DFT results

Task: estimate the r2SCAN+U result for nickel chromium oxide (NiCr3O6) (R3, rhombohedral).
Answer: heat of formation -2.03 eV atom⁻¹

Q: What does PBEsol give for Zr2Ni2Au (P4/mbm)?
A: The heat of formation is -0.60 eV atom⁻¹.

Q: What does PBEsol give for Sc3CoAg2 intermetallic (P4/mmm, tetragonal)?
A: The heat of formation is -0.32 eV atom⁻¹.

Task: estimate the r2SCAN result for La2SbS5Br (Pnma, orthorhombic).
Answer: heat of formation -1.63 eV atom⁻¹

Task: estimate the r2SCAN+rVV10 result for SiH2SeS (P1).
Answer: heat of formation -0.32 eV atom⁻¹

Q: What does AM05 give for cobalt nickel silicide (Co2NiSi3) (P-3m1, trigonal) (remark: doubtful: it includes the strain energy of another functional's geometry)?
A: The heat of formation is -0.56 eV atom⁻¹.

Q: What does r2SCAN give for VRuNiPt intermetallic (Pmmm, orthorhombic)?
A: The heat of formation is -0.33 eV atom⁻¹.

Task: estimate the r2SCAN+rVV10 result for C14H10ClNO3S (P-1).
Answer: heat of formation -0.17 eV atom⁻¹